DFT results

## tetragonal Ti1 W2 [No. 139]
PET-OMAD-S (machine-learned potential) results
wavenumber of the lowest-lying optical phonon at the Brillouin zone centre (negative if imaginary): 163.5 1/cm
αV/3 (300 K): 5.750 10⁻⁶/K
Grüneisen γ(300 K): 1.438
Cp at room temperature: 70.77 J/(mol K)
entropy at 298.15 K: 95.70 J/(mol K)

## monoclinic F6 Ge2 Mg1 [No. 15]
a learned potential, quasi-harmonic to first order, at constant pressure, on a structure that the potential relaxed and DFT didn't results
heat capacity at constant pressure at 300 K by a learned potential: 189.9 J/(mol K)

## triclinic Ba3 Ge1 Hf3 S10 [No. 2]
a learned potential, harmonic, at constant volume, on a structure that the potential relaxed and DFT didn't results
harmonic vibrational heat capacity at T = 298 K using a machine-learning force field (MLFF): 394 J/(mol K)

## orthorhombic Co1 Mn1 O4 [No. 65]
r2SCAN, harmonic, at constant volume results
CV(298 K) from r2SCAN harmonic phonons: 101.4 J/(mol K)

## hexagonal B4 Ti1 V1 [No. 191]
PET-OMAD, quasi-harmonic to first order, at constant pressure (on a structure that the potential relaxed and DFT didn't) results
heat capacity at constant pressure at 300 K by a learned potential: 91.8 J/(mol K)

## trigonal As2 O6 Sr1 [No. 162]
DFT (PBEsol) results
wavenumber of the lowest-lying optical phonon at the Brillouin zone centre (negative if imaginary): 127.4 1/cm
αV/3 (300 K): 6.087 10⁻⁶/K
Grüneisen γ(300 K): 0.869
Cp at room temperature: 161.10 J/(mol K)
entropy at 298.15 K: 155.25 J/(mol K)

## Sc2BiSb [P4/mmm]
PET-OMAD-S (machine-learned potential) results
αV/3 (300 K): 12.87 10⁻⁶/K
Grüneisen γ(300 K): 1.643
Cp at room temperature: 97.24 J/(mol K)
entropy at 298.15 K: 151.48 J/(mol K)

## tetragonal I2 Rb1 Tl1 [No. 141], element: Tl
r2SCAN, harmonic results
upper edge divided by lower edge of the lowest-frequency gap in the r2SCAN phonon spectrum (set to 1 without a gap): 1
phonon zero-point energy computed with the r2SCAN functional: 9.5 meV/atom
r2SCAN phonon entropy Sph(298 K): 250.4 J/(mol K)
CV(298 K) from r2SCAN harmonic phonons: 99.2 J/(mol K)
r2SCAN Tl-projected mean phonon frequency ⟨ω⟩: 35 1/cm
RMS displacement of Tl along one axis at 298 K (r2SCAN): 0.213 angstrom

## cubic C4 Ta3 Zr1 [No. 221]
DFT (PBEsol) results
αV/3 (300 K): 5.260 10⁻⁶/K
Grüneisen γ(300 K): 1.847
Cp at room temperature: 149.36 J/(mol K)
entropy at 298.15 K: 152.72 J/(mol K)

## fcc NiH
DFT (PBEsol) results
αV/3 (300 K): 14.61 10⁻⁶/K
Grüneisen γ(300 K): 2.197
Cp at room temperature: 34.16 J/(mol K)
entropy at 298.15 K: 33.14 J/(mol K)

## tetragonal ordered NaMg0.75Zn0.25As [No. 121]
PET-OMAD-S (machine-learned potential) results
αV/3 (300 K): 24.29 10⁻⁶/K
Grüneisen γ(300 K): 1.392
Cp at room temperature: 72.93 J/(mol K)
entropy at 298.15 K: 105.63 J/(mol K)

## Tl2CdSnTe4 [I-42m], element: Tl
PBEsol, harmonic, at constant volume results
constant-volume heat capacity at 298 K (PBEsol, harmonic approximation): 196.0 J/(mol K)